crystal  space group  system  theory  lowest optical phonon at the zone centre (negative if imaginary) [cm⁻¹]
Hg₃Mg₄S₆Se  R3m  pressure: 1 GPa  PET-OMat-S (machine-learned potential)  16.93